1. C₆H₈O₂ (C2/c, monoclinic), at 4 gigapascals: HSE06+D3(BJ) calculated smallest valence-to-conduction band gap at the same k-point 3.437 eV
2. C6H14Cl2N8Sn (P21/c), 119Sn Mössbauer spectrum: r2SCAN+rVV10 Sn Mössbauer isomer shift with respect to CaSnO₃ or SnO₂ 1.49 mm/s, nuclear quadrupole splitting of Sn 4.52 mm/s, Vzz(Sn) -54.6 ×10²¹ V/m², tin electric field gradient (EFG) asymmetry parameter 0.06
3. AsCdPSi (Cc, monoclinic), temp. 600 K: DFT (r2SCAN) median mean free path of heat carriers 170 nm, median group velocity of heat-carrying phonons 2.6 km/s, median τph (heat carriers) 61 ps
4. Ge₂Ni₉Ti (P4/mmm, tetragonal): DFT (r2SCAN) ρλ along the worst axis 27.7 ×10⁻¹⁶ Ω m²
5. Ca6SnSiO2 (P4/mmm), -1.2% biaxial strain in the (110) plane: hybrid DFT (HSE06) calculated smallest valence-to-conduction band gap at the same k-point 0.313 eV
6. L12 FePt3 (Pm-3m), at 300 K: DFT (r2SCAN) phonon frequency below which 50% of the heat is carried 64 cm⁻¹, phonon frequency below which 90% of the heat is carried 140 cm⁻¹
7. 3R-Ta2CS2 (R-3m), +1% biaxial strain in the (0001) plane: r2SCAN+D3(BJ) mean density of states in a window of roughly ±0.2 eV centred on EF 0.265 states/eV per atom, E_strained − E_unstrained 3.408 meV per atom, half-trace of the in-plane stress tensor (compression negative) 3.421 GPa
8. C₉H₄Br₃N (P2₁/c, monoclinic): r2SCAN+rVV10 mean atoms-in-molecules (AIM) basin volume for C 9.8 Å³, mean atoms-in-molecules (AIM) basin volume for H 6.0 Å³, mean atoms-in-molecules (AIM) basin volume for N 16.4 Å³, mean atoms-in-molecules (AIM) basin volume for Br 34.2 Å³
9. Sr2Ca2NiCo3 (Pm), 2 + 2 superlattice: BEEF-vdW magnetic moment per atom 0.3 μ_B/atom
10. La5Se5S (C2/m): r2SCAN+rVV10 normalized first moment of the occupied S 3p projected density of states about EF -4.68 eV
11. AuLaY₂ (Pnma, orthorhombic): DFT (r2SCAN) gold 5d occupation number per atom 9.5, normalized first moment of the occupied Au 5d projected density of states about EF -5.24 eV
12. Ca₃Ni₄Zn₂ (C2/m, monoclinic): DFT (r2SCAN) interband ε2 at 3 eV 8.8, interband ε2 at 5 eV 3.1